Q: What does r2SCAN give for Ti4GaSnN2 [P-6m2]?
A: The energy above hull (E_hull) is 24 meV atom⁻¹, the E_coh per atom is 5.53 eV atom⁻¹, the N(E_F) is 0.49 per eV per atom, the unrenormalized Sommerfeld coefficient γ_0 is 9.20 mJ/(mol K²), the crystal density is 6.23 g/cm3 and the formation energy with SOC is -1.230 eV atom⁻¹.

Task: estimate the r2SCAN result for Ag5Au5In [P-1].
Answer: energy above hull (E_hull) 82 meV atom⁻¹, E_coh per atom 3.11 eV atom⁻¹, N(E_F) 0.27 per eV per atom, unrenormalized Sommerfeld coefficient γ_0 6.9 mJ/(mol K²), crystal density 13.43 g/cm3 and formation energy with SOC -0.027 eV atom⁻¹

Q: What does r2SCAN give for AgCuCr4Se8 [F-43m]?
A: The energy above hull (E_hull) is 8 meV atom⁻¹, the E_coh per atom is 3.60 eV atom⁻¹, the N(E_F) is 0.37 per eV per atom, the unrenormalized Sommerfeld coefficient γ_0 is 12.2 mJ/(mol K²) and the crystal density is 5.76 g/cm3.

Q: What does r2SCAN give for Dy5Au2Bi [I4/mcm] (remark: 4f levels left out)?
A: The energy above hull (E_hull) is 11 meV atom⁻¹, the N(E_F) is 0.79 per eV per atom, the unrenormalized Sommerfeld coefficient γ_0 is 14.80 mJ/(mol K²), the crystal density is 11 g/cm3 and the formation energy with SOC is -0.815 eV atom⁻¹.

Task: estimate the r2SCAN result for Sc6Mg5Ag [Cmmm].
Answer: energy above hull (E_hull) 15 meV atom⁻¹, E_coh per atom 3.03 eV atom⁻¹, N(E_F) 0.91 per eV per atom, unrenormalized Sommerfeld coefficient γ_0 25.7 mJ/(mol K²) and crystal density 3.06 g/cm3

Task: estimate the r2SCAN result for Sc2NiZn [P4/mmm].
Answer: energy above hull (E_hull) 0.0 meV atom⁻¹, E_coh per atom 3.98 eV atom⁻¹, N(E_F) 0.58 per eV per atom, unrenormalized Sommerfeld coefficient γ_0 5.52 mJ/(mol K²) and crystal density 5.22 g/cm3

Q: What does r2SCAN give for Pt8Cu2Ga [C2/m]?
A: The energy above hull (E_hull) is 53 meV atom⁻¹, the E_coh per atom is 5.31 eV atom⁻¹, the N(E_F) is 0.68 per eV per atom, the unrenormalized Sommerfeld coefficient γ_0 is 17.7 mJ/(mol K²), the crystal density is 18.21 g/cm3 and the formation energy with SOC is -0.200 eV atom⁻¹.

Task: estimate the r2SCAN+rVV10 result for Nd3TiSb5 [P63/mcm] (remark: 4f levels left out).
Answer: energy above hull (E_hull) 30 meV atom⁻¹, N(E_F) 0.35 per eV per atom, unrenormalized Sommerfeld coefficient γ_0 7.47 mJ/(mol K²), crystal density 7.58 g/cm3 and formation energy with SOC -1.087 eV atom⁻¹

Task: estimate the r2SCAN result for SrCr2B6 [Immm].
Answer: energy above hull (E_hull) 86 meV atom⁻¹, E_coh per atom 5.48 eV atom⁻¹, N(E_F) 0.34 per eV per atom, unrenormalized Sommerfeld coefficient γ_0 7.20 mJ/(mol K²) and crystal density 4.90 g/cm3

Q: What does r2SCAN give for Pd8Al2Sb [C2/m]?
A: The energy above hull (E_hull) is 27 meV atom⁻¹, the E_coh per atom is 4.46 eV atom⁻¹, the N(E_F) is 0.37 per eV per atom, the unrenormalized Sommerfeld coefficient γ_0 is 9.7 mJ/(mol K²), the crystal density is 10.11 g/cm3 and the formation energy with SOC is -0.588 eV atom⁻¹.

Q: What does r2SCAN give for Y2Cu4Ga3Si [P-4m2]?
A: The energy above hull (E_hull) is 44 meV atom⁻¹, the E_coh per atom is 4.18 eV atom⁻¹, the N(E_F) is 0.40 per eV per atom, the unrenormalized Sommerfeld coefficient γ_0 is 9.5 mJ/(mol K²) and the crystal density is 6.74 g/cm3.

Task: estimate the r2SCAN result for Ca3Ag6Ga5 [Pmmn].
Answer: energy above hull (E_hull) 38 meV atom⁻¹, E_coh per atom 3.01 eV atom⁻¹, N(E_F) 0.36 per eV per atom, unrenormalized Sommerfeld coefficient γ_0 11.9 mJ/(mol K²) and crystal density 6.62 g/cm3

Q: What does r2SCAN give for LaAg2SnSi [I4mm]?
A: The energy above hull (E_hull) is 22 meV atom⁻¹, the E_coh per atom is 3.98 eV atom⁻¹, the N(E_F) is 0.24 per eV per atom, the unrenormalized Sommerfeld coefficient γ_0 is 2.85 mJ/(mol K²), the crystal density is 7.52 g/cm3 and the formation energy with SOC is -0.463 eV atom⁻¹.

Q: What does r2SCAN give for Ce2PuN3 [Immm]?
A: The energy above hull (E_hull) is 10 meV atom⁻¹, the E_coh per atom is 5.91 eV atom⁻¹, the N(E_F) is 0.61 per eV per atom, the unrenormalized Sommerfeld coefficient γ_0 is 8.64 mJ/(mol K²), the crystal density is 9.83 g/cm3 and the formation energy with SOC is -1.667 eV atom⁻¹.

Q: What does r2SCAN give for La2IrPdSi4 [Amm2]?
A: The energy above hull (E_hull) is 17 meV atom⁻¹, the E_coh per atom is 5.68 eV atom⁻¹, the N(E_F) is 0.43 per eV per atom, the unrenormalized Sommerfeld coefficient γ_0 is 8.00 mJ/(mol K²), the crystal density is 7.30 g/cm3 and the formation energy with SOC is -0.957 eV atom⁻¹.

Q: What does r2SCAN give for RuRh2Zn [P4/mmm]?
A: The energy above hull (E_hull) is 46 meV atom⁻¹, the E_coh per atom is 4.84 eV atom⁻¹, the N(E_F) is 0.57 per eV per atom, the unrenormalized Sommerfeld coefficient γ_0 is 5.32 mJ/(mol K²) and the crystal density is 11.44 g/cm3.

Task: estimate the r2SCAN result for Y3CuGe3 [C2/m].
Answer: energy above hull (E_hull) 32 meV atom⁻¹, E_coh per atom 4.84 eV atom⁻¹, N(E_F) 0.34 per eV per atom, unrenormalized Sommerfeld coefficient γ_0 5.53 mJ/(mol K²) and crystal density 6.21 g/cm3

Task: estimate the r2SCAN+rVV10 result for KZr2Se6 [Immm].
Answer: energy above hull (E_hull) 0.0 meV atom⁻¹, E_coh per atom 4.60 eV atom⁻¹, N(E_F) 0.07 per eV per atom, unrenormalized Sommerfeld coefficient γ_0 1.53 mJ/(mol K²) and crystal density 5.18 g/cm3

Q: What does r2SCAN give for SrCo2Si [R-3m]?
A: The energy above hull (E_hull) is 32 meV atom⁻¹, the E_coh per atom is 4.26 eV atom⁻¹, the N(E_F) is 0.26 per eV per atom, the unrenormalized Sommerfeld coefficient γ_0 is 2.44 mJ/(mol K²) and the crystal density is 5.00 g/cm3.

Q: What does r2SCAN give for Pt3Au [Pm-3m]?
A: The energy above hull (E_hull) is 49 meV atom⁻¹, the E_coh per atom is 5.07 eV atom⁻¹, the N(E_F) is 0.85 per eV per atom, the unrenormalized Sommerfeld coefficient γ_0 is 8.00 mJ/(mol K²), the crystal density is 20.57 g/cm3 and the formation energy with SOC is 0.042 eV atom⁻¹.

Q: What does r2SCAN give for Ba2RhPdGa6 [R-3m]?
A: The energy above hull (E_hull) is 34 meV atom⁻¹, the E_coh per atom is 3.67 eV atom⁻¹, the N(E_F) is 0.35 per eV per atom, the unrenormalized Sommerfeld coefficient γ_0 is 8.3 mJ/(mol K²) and the crystal density is 6.73 g/cm3.

Q: What does r2SCAN+U give for Ca3Fe2O7 [Cmc21]?
A: The energy above hull (E_hull) is 0.0 meV atom⁻¹, the N(E_F) is 0.10 per eV per atom, the unrenormalized Sommerfeld coefficient γ_0 is 2.8 mJ/(mol K²) and the crystal density is 4.16 g/cm3.

Task: estimate the r2SCAN result for Rh2Ir7 [P-31m].
Answer: energy above hull (E_hull) 3 meV atom⁻¹, E_coh per atom 6.77 eV atom⁻¹, N(E_F) 0.90 per eV per atom, unrenormalized Sommerfeld coefficient γ_0 19.17 mJ/(mol K²), crystal density 20.31 g/cm3 and formation energy with SOC -0.024 eV atom⁻¹

Q: What does r2SCAN give for Mn4Ni15In [P4/mmm]?
A: The energy above hull (E_hull) is 20 meV atom⁻¹, the E_coh per atom is 4.42 eV atom⁻¹, the N(E_F) is 0.49 per eV per atom, the unrenormalized Sommerfeld coefficient γ_0 is 23.2 mJ/(mol K²) and the crystal density is 8.80 g/cm3.